DFT results

r2SCAN+rVV10 with HSE06 band edges gives the ZnSiO3 (110) (C2/c)/V2O5 (001) (P2_1/m) heterojunction a valence band offset E_v(film) − E_v(substrate) of 0.87 eV and a conduction band offset E_c(film) − E_c(substrate) of 3.59 eV.
DFT-r2SCAN predicts that BaNi3Zn2 (P6/mmm) has a Ba 5d projected DOS at the Fermi level (states/eV per Ba atom) of 0.34, a Ni 3d projected DOS at the Fermi level (states/eV per Ni atom) of 0.37 and a Zn 3d projected DOS at the Fermi level (states/eV per Zn atom) of 0.008.
DFT-HSE06 gives a Zn-on-Ba antisite defect (Zn_Ba) in Ba3ZnPtO6 (R-3c) a (+/0) level relative to the valence band maximum of 0.34 eV and a (+/0) level's depth below the conduction band minimum of 3.97 eV.
r2SCAN shifted to the HSE06 gap gives La2PdO2 (I4/mmm) a refractive index for 589 nm light polarised normal to the c axis of 1.70 and a real part of the refractive index for E ∥ c at 589 nm of 3.74.